Within r2SCAN+U, LiMgMnMoO4 (I-4m2) is found to have a total spin moment per formula unit of 0.00 μB. Within r2SCANh, Mg2CdZnS4 (I-42m) is found to have a total spin moment of 0.00 μB/formula unit.